DFT results

DFT (r2SCAN) gives Ti5V8 in R-3m a magnetization M of 0.29 μB per atom.
DFT (r2SCAN) predicts that Sr4Mg in I4/mmm has a magnetization M of 0.08 μB per atom.
DFT (LDA) predicts that NiSb2U in P4/nmm (remark: not the ground state) has a magnetization M of 0.39 μB per atom.
rMS-RPBEl predicts that CrO4Pd in Cmmm (parallel spin alignment) has a magnetization M of 0.32 μB per atom.
DFT (r2SCAN) gives Y3CuAl3 in C2/m a magnetization M of 0.09 μB per atom.
DFT-PBEsol predicts that Cd2CuMgO4 in R3m has a magnetization M of 0.09 μB per atom.
r2SCAN+rVV10 gives Cu6InP3 in R3m a magnetization M of 0.00 μB per atom.
r2SCAN+U+rVV10 predicts that Br4FeRb2 in P-1 has a magnetization M of 0.00 μB per atom.
DFT (r2SCAN) predicts that B4O12Sc3Yb in P-1 has a magnetization M of 0.05 μB per atom.
DFT (r2SCAN) predicts that Co3In16Y4 in P4/mmm has a magnetization M of 0.00 μB per atom.
DFT (r2SCAN) gives Ba5CaGa2N6 in P1 a magnetization M of 0.00 μB per atom.
DFT (r2SCAN) predicts that Ba5CaO96Ta36 in C2 has a magnetization M of 0.00 μB per atom.
DFT (r2SCAN) predicts that FeNi2Cu in P4/mmm has a magnetization M of 1.00 μB per atom.
DFT (r2SCAN) gives Au2LiO4Pd in P4_2/mmc a magnetization M of 0.00 μB per atom.
r2SCAN+SOC predicts that AsNpS in P4/nmm has a magnetization M of 1.19 μB per atom.
DFT (r2SCAN) gives Zr5In4 in I4/mmm a magnetization M of 0.00 μB per atom.